DFT results

Q: What does r²SCAN give for Ca2Pt2O7 in Fd-3m?
A: The volume per atom is 12.1 Å3/atom.

Task: estimate the HSE06 result for Cl$_{N}$ in N-Si glass (42.9 at.% Si, balance N) (remark: this method missed its lab check in oxides; a learned potential made the glass).
Answer: site-to-site standard deviation of the vertical transition level (+1 → 0) relative to the valence band maximum 0.84 eV

Q: What does r2SCAN+U give for Lu$_{24}$Cu$_{23}$TiO$_{72}$ in P$\bar{1}$, No. 2?
A: The volume per atom is 10.9 Å3/atom.

Task: estimate the r²SCAN result for LaCo$_{3}$SiB in P6/mmm, No. 191.
Answer: C$_{11}$ 236 GPa, C$_{12}$ 163 GPa, C$_{13}$ 103 GPa, C$_{33}$ 358 GPa and C$_{44}$ 91.2 GPa